DFT results

## Ni8Zn3Si13 [F-43m]
DFT-r2SCAN results
mean surface energy of the equilibrium shape: 1.50 J/m²
share of the equilibrium shape on its main form of face: 41 %
flatness of the equilibrium shape: 1
elongation of the equilibrium shape: 1
sphericity of the equilibrium shape: 0.94
formation energy of a 5 nm particle: -0.198 eV per atom

## HgAu2F8 [P4/mcc, No. 124], electrons in the conduction band
HSE06 with spin–orbit coupling results
highest power factor over relaxation time (600 K): 14 ×10¹⁰ W/(m K² s)
highest power factor over relaxation time (900 K): 21 ×10¹⁰ W/(m K² s)

## CaGeO3 perovskite [Pnma, No. 62], Ca on the Ge site, under the most favorable growth conditions for the defect
r2SCAN with HSE06 band edges results
remark: further charges may be stable
formation energy with Fermi level in mid gap: 3.88 eV

## NiPd2Ag [P4/mmm, No. 123]
DFT-r2SCAN results
plasma frequency: 4.98 eV
rms Fermi velocity: 4.99 ×10⁵ m/s
resistivity times mean free path: 11.6 ×10⁻¹⁶ Ω m²
lowest plasma frequency: 3.98 eV
highest plasma frequency: 5.41 eV
resistivity times mean free path along best axis: 9.60 ×10⁻¹⁶ Ω m²